CaCuAl in No. 129
functional: HSE06
cell volume V: 127.7 Å³
number of formula units Z: 2
volume per atom: 21.29 Å³

Cs$_3$Sr$_2$F$_7$ in No. 139
functional: r2SCAN
cell volume V: 550.3 Å³
number of formula units Z: 2

Cs$_3$AmO$_2$Cl$_4$ in No. 15
functional: r2SCAN+rVV10
unit cell volume: 1242 Å³
number of atoms in the cell: 40

Cs3RbK2Au3Cl3 in Cm
functional: PBEsol
cell volume (24 atoms): 926.5 Å³
volume per atom: 38.60 Å³

C$_5$H$_6$N$_2$O$_5$ in No. 2
functional: HSE06+D3(BJ)
cell volume (Z = 2): 340.8 Å³

Ni$_2$HfO$_5$ in No. 1
functional: r2SCAN+U
unit-cell volume (Z = 2): 168.5 Å³
volume per atom: 10.53 Å³

CsZn4P2As in #123
functional: HSE06
unit cell volume: 180.6 Å³
number of formula units Z: 1

HfTiPd$_2$Ni$_2$Al$_2$ in No. 31
functional: r2SCAN
conventional cell volume (16 atoms): 231.2 Å³
volume per atom: 14.45 Å³

MoAu in No. 166
functional: MACE-MPA-0 (machine-learned potential)
cell volume (hexagonal axes): 102.7 Å³
number of formula units Z: 3

CuBi in No. 194
functional: PET-OMAD-S (machine-learned potential)
cell volume V: 82.89 Å³
number of atoms in the cell: 4
volume per atom: 20.72 Å³

Sr$_3$CaGe$_2$O$_8$ in No. 38
functional: MACE-MPA-0 (machine-learned potential)
unit cell volume (28 atoms): 367.8 Å³

NaTa$_2$O$_6$ in No. 227
functional: MACE-MPA-0 (machine-learned potential)
volume of the conventional unit cell (Z = 8): 1204 Å³

CsSmCdTe3 in Cmcm
functional: r2SCAN+rVV10
cell volume V: 908.6 Å³
number of atoms in the cell: 24

PbSb2O3S3 in Cm
functional: PBEsol
volume of the unit cell: 337.5 Å³
number of formula units Z: 2

hexagonal CdTe
functional: Stillinger-Weber (force field)
cell volume V: 135.9 Å³
number of atoms in the cell: 4
volume per atom: 33.98 Å³

CsLiO in No. 14
functional: optB86b-vdW
cell volume (12 atoms): 231.7 Å³
volume per atom: 19.31 Å³